Simulation summary

## Ba2CuGe2O7 (P-421m, No. 113)
HSE06 hybrid DFT results
total magnetic moment: 0.00 μB per formula unit

## cobalt iron selenide CoFe2Se4 (C2/m, No. 12)
DFT (PBEsol) results
remark: other calculations of this phase find no net moment
magnetic moment per formula unit: 2.51 μB

## K2SrTa2O7 (I4/mmm)
r²SCAN+rVV10 results
magnetic moment: 0.00 μB per formula unit

## gallium sulfide Ga2S3 (I41md, No. 109)
r2SCAN meta-GGA results
total magnetic moment per formula unit: 0.00 μ_B

## ScGa (Cmcm)
r2SCAN meta-GGA results
magnetic moment: 0.19 μB/formula unit

## magnesium gallium chromium oxide MgGaCrO4 (P-4m2, No. 115)
r²SCAN+U results
net magnetic moment: 0.00 μB per formula unit

## Sr2MgAl7 (P-4m2)
r2SCAN meta-GGA results
net moment: 0.00 μB/formula unit

## silver palladium oxide Ag2PdO2 (Immm, No. 71)
HSE06 hybrid DFT results
magnetic moment per formula unit: 0.00 μB